Calculated properties

ZnNi<sub>8</sub>Y<sub>3</sub> (space group R3m) by DFT (r2SCAN) → distance between nearest nickel atoms 2.43 angstrom, d<sub>NN</sub>(Ni–Zn) 2.74 angstrom, d<sub>NN</sub>(Y–Ni) 2.76 angstrom
Mg3RhSn3 (space group P63/mmc) by DFT (r2SCAN) → d<sub>NN</sub>(Rh–Sn) 2.75 angstrom, d<sub>NN</sub>(Mg–Rh) 2.78 angstrom
Rb2ZrSiO5 (space group Pnma) by DFT (r2SCAN) → d<sub>NN</sub>(Si–O) 1.64 angstrom, d<sub>NN</sub>(Zr–O) 2.08 angstrom, d<sub>NN</sub>(Rb–O) 2.79 angstrom
BiLaO<sub>3</sub> (space group C2/c) by DFT (r2SCAN) → d<sub>NN</sub>(Bi–O) 2.10 angstrom, d<sub>NN</sub>(La–O) 2.38 angstrom
EuAuSb (space group P63/mmc) by r2SCAN+rVV10 → d<sub>NN</sub>(Au–Sb) 2.70 angstrom, d<sub>NN</sub>(Eu–Au) 3.41 angstrom
AuMg<sub>2</sub>Ge (space group Pmmn) by DFT (r2SCAN) → d<sub>NN</sub>(Mg–Au) 2.84 angstrom, d<sub>NN</sub>(Mg–Ge) 2.85 angstrom
MgFePt2 (space group P4/mmm) by DFT (r2SCAN) → d<sub>NN</sub>(Fe–Pt) 2.63 angstrom, d<sub>NN</sub>(Mg–Pt) 2.79 angstrom
SnY<sub>2</sub>N (space group P6<sub>3</sub>/mmc) by DFT (r2SCAN) → d<sub>NN</sub>(Y–N) 2.43 angstrom, d<sub>NN</sub>(Y–Sn) 3.24 angstrom
Ni<sub>3</sub>Lu<sub>2</sub>B<sub>6</sub> (space group Cmmm) by DFT (r2SCAN) → distance between nearest boron atoms 1.71 angstrom, d<sub>NN</sub>(Ni–B) 2.10 angstrom, d<sub>NN</sub>(Lu–B) 2.68 angstrom
LiNpSbS4 (space group Imma) by r2SCAN+rVV10 → d<sub>NN</sub>(Li–S) 2.54 angstrom, d<sub>NN</sub>(Np–S) 2.67 angstrom, d<sub>NN</sub>(Sb–S) 2.73 angstrom
CuCoZr<sub>2</sub> (space group P2<sub>1</sub>/m) by DFT (r2SCAN) → d<sub>NN</sub>(Co–Cu) 2.64 angstrom, d<sub>NN</sub>(Zr–Co) 2.65 angstrom
SnH2I2 (space group C2/m) by r2SCAN+rVV10 → distance between nearest hydrogen atoms 0.75 angstrom, d<sub>NN</sub>(Sn–I) 2.89 angstrom
PuNa3Br7 (space group Cm, #8) by r2SCAN+U → d<sub>NN</sub>(Pu–Br) 2.74 angstrom, d<sub>NN</sub>(Na–Br) 2.76 angstrom
Fe<sub>4</sub>ZnMgO<sub>8</sub> (space group R3m) by r2SCAN+U → d<sub>NN</sub>(Fe–O) 1.91 angstrom, d<sub>NN</sub>(Zn–O) 1.95 angstrom, d<sub>NN</sub>(Mg–O) 2.05 angstrom
Sn<sub>2</sub>CuAgS<sub>4</sub> (space group Fmm2) by DFT (r2SCAN) → d<sub>NN</sub>(Cu–S) 2.31 angstrom, d<sub>NN</sub>(Sn–S) 2.54 angstrom, d<sub>NN</sub>(Ag–S) 2.55 angstrom
NiNb<sub>4</sub>C<sub>2</sub> (space group Cmcm) by DFT (r2SCAN) → d<sub>NN</sub>(Nb–C) 2.17 angstrom, d<sub>NN</sub>(Nb–Ni) 2.50 angstrom
PtSc (space group Pnma) by DFT (r2SCAN) → d<sub>NN</sub>(Sc–Pt) 2.69 angstrom
ZnMgLi<sub>2</sub>As<sub>2</sub> (space group P-4m2) by DFT (r2SCAN) → d<sub>NN</sub>(Li–As) 2.58 angstrom, d<sub>NN</sub>(Zn–As) 2.58 angstrom, d<sub>NN</sub>(Mg–As) 2.65 angstrom
Y3Zr2TaN6 (space group C2/m) by DFT (r2SCAN) → d<sub>NN</sub>(Ta–N) 2.23 angstrom, d<sub>NN</sub>(Zr–N) 2.28 angstrom, d<sub>NN</sub>(Y–N) 2.40 angstrom
FeCr<sub>2</sub> (space group P-1) by DFT (r2SCAN) → d<sub>NN</sub>(Cr–Fe) 2.53 angstrom, distance between nearest chromium atoms 2.54 angstrom
Rh<sub>2</sub>HfEu (space group P4/mmm) by DFT (r2SCAN) → d<sub>NN</sub>(Hf–Rh) 2.75 angstrom, d<sub>NN</sub>(Eu–Rh) 3.14 angstrom
PtNi<sub>8</sub>Ge<sub>2</sub> (space group Immm) by DFT (r2SCAN) → d<sub>NN</sub>(Ni–Ge) 2.37 angstrom, distance between nearest nickel atoms 2.46 angstrom, d<sub>NN</sub>(Ni–Pt) 2.50 angstrom
SnAu<sub>2</sub>Mg<sub>4</sub> (space group R-3m) by DFT (r2SCAN) → d<sub>NN</sub>(Mg–Au) 2.69 angstrom, d<sub>NN</sub>(Mg–Sn) 2.98 angstrom
AgGeSiP<sub>3</sub> (space group Cm) by DFT (r2SCAN) → d<sub>NN</sub>(Si–P) 2.19 angstrom, d<sub>NN</sub>(Ge–P) 2.28 angstrom, d<sub>NN</sub>(Ag–P) 2.46 angstrom